First-principles data

Q: What does SevenNet-l3i5 (machine-learned potential) give for Al4As3N [P-43m]?
A: The conventional cell volume (8 atoms) is 155.8 Å³.